Simulation summary

crystal & symmetry & system & functional & remark & result \\
\hline
rubidium silver niobium sulfide (Rb$_2$AgNbS$_4$) & Fddd, No. 70 & native S interstitial & HSE06 & - & transition level above valence band (+2/+1) 0.06 eV; transition level below conduction band (+2/+1) 3.07 eV; transition level above valence band (+1/0) 0.23 eV; transition level below conduction band (+1/0) 2.90 eV \\
cesium aluminum antimonide (Cs$_3$Al$_2$Sb$_3$) & P2$_1$/m, No. 11 & Ba dopant on a Cs site, 2e site (0.96, 0.25, 0.6) & r²SCAN+rVV10 with HSE06 band edges & further charges may be stable & transition level above valence band (+1/0) 1.21 eV; transition level below conduction band (+1/0) 0.05 eV \\
Hf$_3$GeO$_8$ & P$\bar{4}$3m, No. 215 & O-site vacancy, 4e site (0.7, 0.7, 0.7) & HSE06 & further charges may be stable & transition level above valence band (+2/0) 2.88 eV; transition level below conduction band (+2/0) 3.22 eV; transition level above valence band (0/-2) 5.59 eV; transition level below conduction band (0/-2) 0.52 eV \\
CuLaOS & P4/nmm, No. 129 & H interstitial defect & r²SCAN with HSE06 band edges & - & transition level above valence band (+1/-1) 1.51 eV; transition level below conduction band (+1/-1) 1.38 eV \\
tetragonal SnSrO$_3$ & I4/mcm, No. 140 & Al dopant on a Sn site & r²SCAN with HSE06 band edges & further charges may be stable & transition level above valence band (0/-1) 1.20 eV; transition level below conduction band (0/-1) 2.28 eV \\
Ba$_2$Si$_3$O$_8$ & P2$_1$/c, No. 14 & vanadium dopant on a Si site, 4e site (0.15, 0.18, 0.39) & HSE06 & - & transition level above valence band (+1/0) 2.79 eV; transition level below conduction band (+1/0) 3.51 eV; transition level above valence band (0/-1) 4.54 eV; transition level below conduction band (0/-1) 1.76 eV \\
Sn7GeO16 & Immm & Al on Ge's site & DD-RSH-CAM & further charges may be stable & transition level above valence band (0/-1) 1.94 eV; transition level below conduction band (0/-1) 2.20 eV \\
black phosphorus (P) & - & C on a lattice site & r²SCAN+rVV10 with HSE06 band edges & - & transition level above valence band (0/-1) 0.02 eV; transition level below conduction band (0/-1) 0.38 eV \\
C20H4F10O6 & P21/c & F vacancy, site 4e at 0.1 0.03 0.67 & DD-RSH-CAM & - & transition level above valence band (+1/0) 1.43 eV; transition level below conduction band (+1/0) 5.52 eV; transition level above valence band (0/-1) 4.77 eV; transition level below conduction band (0/-1) 2.18 eV \\
In$_2$ZnTe$_3$Se & P1, No. 1 & Li dopant on a Zn site & r²SCAN+rVV10 with HSE06 band edges & - & transition level above valence band (0/-1) 0.04 eV; transition level below conduction band (0/-1) 1.60 eV \\
yttrium carbide (Y$_4$C$_7$) & P2$_1$/c, No. 14 & B dopant on a C site, 4e site (0.3, 0.65, 0.24) & HSE06 & further charges may be stable & transition level above valence band (+3/-1) 0.05 eV; transition level below conduction band (+3/-1) 1.14 eV \\
Sc$_2$BaSi$_3$O$_{10}$ & P2$_1$/m, No. 11 & Si antisite on the Sc site & r²SCAN with HSE06 band edges & further charges may be stable & transition level above valence band (+1/-1) 4.72 eV; transition level below conduction band (+1/-1) 2.12 eV \\
zircon-type ZrSiO$_4$ & - & P dopant on a Si site paired with a La dopant on a Zr site & HSE06 & - & transition level above valence band (+1/0) 0.26 eV; transition level below conduction band (+1/0) 6.20 eV; transition level above valence band (0/-2) 5.80 eV; transition level below conduction band (0/-2) 0.65 eV \\
CuBS$_2$ & I$\bar{4}$2d, No. 122 & B-site vacancy & HSE06 & - & transition level above valence band (+1/0) 0.48 eV; transition level below conduction band (+1/0) 2.28 eV \\
wolframite-type WMgO$_4$ & P2/c, No. 13 & native O interstitial & r²SCAN with HSE06 band edges & - & transition level above valence band (+2/+1) 0.84 eV; transition level below conduction band (+2/+1) 4.00 eV; transition level above valence band (+1/0) 1.47 eV; transition level below conduction band (+1/0) 3.37 eV; transition level above valence band (0/-2) 3.40 eV; transition level below conduction band (0/-2) 1.45 eV \\
MgSiP$_2$ & Pna2$_1$, No. 33 & H interstitial defect & HSE06 & - & transition level above valence band (+1/-1) 1.61 eV; transition level below conduction band (+1/-1) 0.94 eV \\
Al$_3$O$_3$N & R$\bar{3}$m, No. 166 & C dopant on a N site & r²SCAN with HSE06 band edges & - & transition level above valence band (+3/+1) 0.42 eV; transition level below conduction band (+3/+1) 5.43 eV; transition level above valence band (+1/0) 1.93 eV; transition level below conduction band (+1/0) 3.93 eV; transition level above valence band (0/-1) 2.88 eV; transition level below conduction band (0/-1) 2.98 eV \\
Cd$_3$SeS$_2$ & Fdd2, No. 43 & N dopant on a S site, 8a (0, 0, 0.63) & r²SCAN+rVV10 with HSE06 band edges & - & transition level above valence band (0/-1) 0.56 eV; transition level below conduction band (0/-1) 1.33 eV \\
monoclinic Ga$_2$O$_3$ & - & N dopant on an O site & HSE06 & - & transition level above valence band (+4/+2) 0.97 eV; transition level below conduction band (+4/+2) 3.21 eV; transition level above valence band (+2/+1) 1.22 eV; transition level below conduction band (+2/+1) 2.96 eV; transition level above valence band (+1/0) 1.61 eV; transition level below conduction band (+1/0) 2.58 eV \\
4H-SiC & P6$_3$mc, No. 186 & Si-site vacancy paired with an O dopant on a C site & HSE06 & - & transition level above valence band (+1/0) 1.02 eV; transition level below conduction band (+1/0) 2.12 eV; transition level above valence band (0/-1) 1.97 eV; transition level below conduction band (0/-1) 1.17 eV; transition level above valence band (-1/-2) 2.33 eV; transition level below conduction band (-1/-2) 0.81 eV \\
zirconium oxide (ZrO$_2$) & P4$_2$/nmc, No. 137 & Si dopant on an O site & DD-RSH-CAM & further charges may be stable & transition level above valence band (+4/-2) 5.13 eV; transition level below conduction band (+4/-2) 1.52 eV \\
Sr$_2$TiO$_9$P$_2$ & Cc, No. 9 & native Sr interstitial & HSE06 & further charges may be stable & transition level above valence band (+2/+1) 3.22 eV; transition level below conduction band (+2/+1) 1.31 eV \\
PbAgAsS$_3$ & P2$_1$/c, No. 14 & Ge dopant on an As site & r²SCAN with HSE06 band edges & further charges may be stable & transition level above valence band (+1/-1) 0.58 eV; transition level below conduction band (+1/-1) 1.50 eV \\
barium tin telluride (Ba$_5$SnTe$_6$) & C2/m, No. 12 & In dopant on a Sn site & HSE06 & further charges may be stable & transition level above valence band (+1/-1) 0.91 eV; transition level below conduction band (+1/-1) 1.39 eV \\